hexagonal Mn3Ge (10-10) surface in No. 194; RPBE; energy of oxygen adsorption with the revised Perdew–Burke–Ernzerhof (RPBE) functional -0.83 eV; energy of nitrogen adsorption with the revised Perdew–Burke–Ernzerhof (RPBE) functional -1.01 eV; RPBE adsorption energy of N relative to that of O -0.176 eV
Ta3Mo4 intermetallic in No. 139; RPBE; energy of oxygen adsorption with the revised Perdew–Burke–Ernzerhof (RPBE) functional -1.99 eV
SrLaPt6P2 (strontium lanthanum platinum phosphide) in No. 129, (101) slab; RPBE; energy of oxygen adsorption with the revised Perdew–Burke–Ernzerhof (RPBE) functional 0.22 eV; RPBE-calculated adsorption energy E_ads for CO -1.03 eV; difference in adsorption energy (O minus CO) calculated with the RPBE functional 1.26 eV